Computed values

compound; symmetry; functional; remark; K/μ; P-wave velocity VP [km s⁻¹]; S-wave velocity VS [km s⁻¹]; average elastic wave velocity vm [km s⁻¹]; Debye temperature TD [K]; minimum lattice thermal conductivity κ_min [W/m·K]
Sr2Ca6PtAg; Fm-3m; r2SCAN; metallic, and in good metals electrons carry most of the heat; 2.26; 3.53; 1.86; 2.08; 182; 0.35
AuTaS2; P-6m2; r2SCAN; metallic, and in good metals electrons carry most of the heat; 2.37; 4.39; 2.28; 2.55; 287; 0.71
Sr2HfZrP4; P2/m; r2SCAN; metallic, and in good metals electrons carry most of the heat; 1.47; 5.51; 3.30; 3.65; 382; 0.83
La4PtTe3; Cmmm; r2SCAN+rVV10; metallic, and in good metals electrons carry most of the heat; 2.17; 3.62; 1.93; 2.16; 201; 0.41
Pb2B2O5; P1; r2SCAN; -; 1.79; 3.54; 2.00; 2.22; 278; 0.74
Bi2CdO4; I41/amd; r2SCAN; -; 1.70; 2.74; 1.58; 1.75; 200; 0.48
HP-KB3O5; C2/c; r2SCAN; -; 1.22; 6.98; 4.37; 4.81; 658; 1.8
BaGaAl; P-6m2; r2SCAN; metallic, and in good metals electrons carry most of the heat; 1.42; 4.23; 2.55; 2.82; 270; 0.54
Ta2Pt3Zn; P4/mmm; r2SCAN; metallic, and in good metals electrons carry most of the heat; 2.19; 4.57; 2.44; 2.72; 325; 0.85
SrScGe; P4/nmm; r2SCAN; metallic, and in good metals electrons carry most of the heat; 1.38; 4.64; 2.82; 3.11; 307; 0.63
La3SbO7; Cmcm; r2SCAN; -; 1.87; 5.81; 3.25; 3.61; 436; 1.1
CaNb3S6; P6322; r2SCAN; metallic, and in good metals electrons carry most of the heat; 1.56; 5.54; 3.25; 3.61; 389; 0.88
C8H9IO2; Cmc2_1; r2SCAN+rVV10; -; 2.61; 2.87; 1.45; 1.62; 219; 0.66
ScTiIn2; P4/mmm; r2SCAN; metallic, and in good metals electrons carry most of the heat; 1.46; 4.95; 2.96; 3.28; 355; 0.80
HgCdSe2; Cm; r2SCAN+rVV10; -; 3.98; 3.24; 1.41; 1.59; 155; 0.36
Sr2ZrIrO6; Fm-3m; r2SCAN; metallic, and in good metals electrons carry most of the heat; 2.20; 6.52; 3.47; 3.87; 489; 1.3
Y3RhPt2In3; P-62m; r2SCAN; metallic, and in good metals electrons carry most of the heat; 3.37; 3.99; 1.84; 2.07; 222; 0.55
Pt6In5B2; P-62m; r2SCAN; metallic, and in good metals electrons carry most of the heat; 2.57; 4.14; 2.10; 2.35; 271; 0.69
NbGaSb; P4/nmm; r2SCAN; metallic, and in good metals electrons carry most of the heat; 1.48; 5.41; 3.22; 3.57; 396; 0.92
SrCa2Zn6; P6/mmm; r2SCAN; metallic, and in good metals electrons carry most of the heat; 2.21; 3.90; 2.07; 2.31; 243; 0.56
CaSc4Pd5; P4/mmm; r2SCAN; metallic, and in good metals electrons carry most of the heat; 2.62; 4.74; 2.39; 2.68; 300; 0.75
CaInVF6; P312; r2SCAN+U; -; 3.55; 3.67; 1.66; 1.87; 214; 0.57
BaSrPdF6; Aea2; r2SCAN; -; 3.06; 4.39; 2.09; 2.36; 274; 0.73
Mg6PdIn2; P-62m; r2SCAN; metallic, and in good metals electrons carry most of the heat; 2.05; 4.43; 2.41; 2.68; 289; 0.67
CaAs; P63/mmc; r2SCAN+rVV10; metallic, and in good metals electrons carry most of the heat; 1.55; 5.20; 3.06; 3.39; 342; 0.72
NdNiAl; P-62m; r2SCAN; metallic, and in good metals electrons carry most of the heat; 2.34; 4.56; 2.38; 2.66; 296; 0.72
Zr5Cu3; P4/mmm; r2SCAN; metallic, and in good metals electrons carry most of the heat; 2.59; 4.96; 2.50; 2.81; 314; 0.78
InAlIrO6; P-31c; r2SCAN; -; 2.12; 6.40; 3.44; 3.84; 516; 1.5
ordered Hf2.5Zr0.5N2; C2/m; r2SCAN; metallic, and in good metals electrons carry most of the heat; 1.94; 5.38; 2.97; 3.31; 409; 1.1
PdGeTeS2; C2/m; r2SCAN+rVV10; -; 2.40; 2.86; 1.48; 1.66; 171; 0.39
La2PtZn3; Pmm2; r2SCAN; metallic, and in good metals electrons carry most of the heat; 3.58; 3.43; 1.55; 1.74; 183; 0.45
BiMgF6; P-31c; r2SCAN; -; 1.37; 3.61; 2.20; 2.43; 300; 0.77